Simulation summary

Compound  Symmetry  Theory  Result
CMo2  P-3m1  AM05  volume of the unit cell 36.53 Å³; number of formula units Z 1
Ag5Al  C2/m  DFT (r2SCAN)  volume of the unit cell (Z = 2) 202.7 Å³
Cs2PoI6  I4/m  DFT (r2SCAN)  volume of the unit cell 864.9 Å³; number of atoms in the cell 18
RuZrLa2As2O2  P-4m2, No. 115  MACE-MPA-0 (machine-learned potential)  volume of the unit cell (8 atoms) 153.1 Å³
MnFePdSi  F-43m  DFT (PBEsol)  volume of the unit cell 196.1 Å³; number of formula units Z 4
ZnMg2S2Te  Cmc21, No. 36  DFT (LDA)  volume of the unit cell (24 atoms) 577.7 Å³; volume per atom 24.07 Å³
InCuNiPd  P-1, No. 2  SevenNet-0 (machine-learned potential)  volume of the unit cell 58.25 Å³; number of formula units Z 1
BaP4Te2  Pnma, No. 62  r2SCAN+rVV10  volume of the unit cell (28 atoms) 763.6 Å³; volume per atom 27.27 Å³
ZnSr2Ba2  I4/mmm, No. 139  DFT (r2SCAN)  volume of the unit cell 487.8 Å³; number of formula units Z 2; volume per atom 48.78 Å³
ordered Rb0.25Li0.75I  Pm-3m, No. 221  rev-vdW-DF2  volume of the unit cell 281.8 Å³; number of atoms in the cell 8
FeMnLiO3  C222, No. 21  PBE+U  volume of the unit cell (Z = 4) 291.8 Å³; volume per atom 12.16 Å³
CaLaY2In8  R3m  MACE-MPA-0 (machine-learned potential)  volume of the unit cell (hexagonal axes) 952.1 Å³; number of formula units Z 3; volume per atom 26.45 Å³